Task: estimate the r2SCAN result for a substitutional silver impurity at the ruthenium site (14-fold site) in orthorhombic Ru<sub>6</sub>GeSi<sub>5</sub> [Pmmm] (1 in 12).
Answer: density of states within about 0.4 eV of the Fermi level 0.322 states/eV per atom

Task: estimate the r2SCAN result for tetragonal VRu<sub>2</sub>Pd [P4/mmm].
Answer: unscreened plasma energy of free electrons 6.10 eV, least unscreened plasma energy over polarisations 5.78 eV, lowest plasmon 9.56 eV, plasmonic quality −ε1/ε2 at 633 nm 0.21, sunlight absorbed by an opaque piece 28 % and daylight through a 10 nm film 7 %

Q: What does rVV10 give for a neutral sulfur vacancy (site 2 of 4) in monoclinic WMo<sub>3</sub>S<sub>4</sub>Te<sub>4</sub> [Cm] (24-atom cell, from the pure elements)?
A: The formation energy is 3.43 eV.

Q: What does r2SCAN give for trigonal NbNi<sub>2</sub>P<sub>2</sub> [P-3m1] (remark: metallic, and in good metals electrons carry most of the heat)?
A: The bulk over shear modulus is 2.76, the longitudinal sound speed is 6.55 km/s, the transverse sound speed is 3.24 km/s, the mean sound speed is 3.64 km/s, the Debye temperature is 455 K and the minimum lattice thermal conductivity is 1.3 W/(m K).

Task: estimate the r2SCAN result for B2 MgAg [Pm-3m].
Answer: bulk modulus 71 GPa
In experiments on MgAg (Pm-3m), the bulk modulus is 64.8 GPa (beta', single crystal, 350 K, from single-crystal elastic constants).

Task: estimate the r2SCAN result for orthorhombic TaFeRuIr [Pmmm].
Answer: log moment slope with log volume 1.48 and hydrostatic bulk modulus 243 GPa

Task: estimate the DD-RSH-CAM result for Sn on In's site in Cu2InGaO4 [P-3m1].
Answer: transition level above valence band (+1/0) 2.56 eV and transition level below conduction band (+1/0) 0.07 eV

Task: estimate the r2SCAN result for Pd8CuSb2 [Immm].
Answer: quadrupole coupling size (Sb) 35.7 MHz and highest NQR line (Sb) 10.2 MHz

Task: estimate the r2SCAN result for monoclinic Hf<sub>2</sub>ZnAs [P2<sub>1</sub>/m].
Answer: nearest neighbours (Zn–As) 2.52 Å, nearest neighbours (Hf–Zn) 2.68 Å and nearest neighbours (Hf–As) 2.72 Å

Task: estimate the r2SCAN result for orthorhombic Y<sub>2</sub>Co<sub>2</sub>Al [Immm].
Answer: absorption of a small sphere in water (400 to 700 nm) 17 μm²/μm³ and absorption of a small sphere in water (700 to 1350 nm) 5.2 μm²/μm³

Q: What does r2SCAN + SOC give for tetragonal In<sub>2</sub>GeTe<sub>4</sub> [I-42m] (remark: The undoped crystal's own electrons and holes change the coefficient by 10 μV/K or more up to 10¹⁹ per cm³ at 300 K, up to 10²⁰ at 600 K and up to 10²⁰ at 900 K, and the second set's often at heavier doping and lower temperature too. Those values, of which some even have their sign reversed, hang on the gap, and on giving electrons and holes the same relaxation time. r2SCAN usually makes a gap too narrow. HSE06 gives these bands a gap of 0.29 eV)?
A: The undoped conductivity over relaxation time (a, 300 K) is 1.1 ×10¹⁸ per Ω m s, the undoped conductivity over relaxation time (a, 600 K) is 4.9 ×10¹⁸ per Ω m s, the undoped conductivity over relaxation time (a, 900 K) is 10 ×10¹⁸ per Ω m s, the undoped conductivity over relaxation time (c, 300 K) is 0.86 ×10¹⁸ per Ω m s, the undoped conductivity over relaxation time (c, 600 K) is 3.7 ×10¹⁸ per Ω m s and the undoped conductivity over relaxation time (c, 900 K) is 7.4 ×10¹⁸ per Ω m s.

Q: What does HSE06 give for a complex of a substitutional magnesium impurity at the zirconium site and a substitutional yttrium impurity at the zirconium site in baddeleyite (zirconium(IV) oxide)?
A: The transition level above valence band (0/-1) is 1.11 eV, the transition level below conduction band (0/-1) is 4.10 eV, the transition level above valence band (-1/-3) is 1.58 eV and the transition level below conduction band (-1/-3) is 3.63 eV.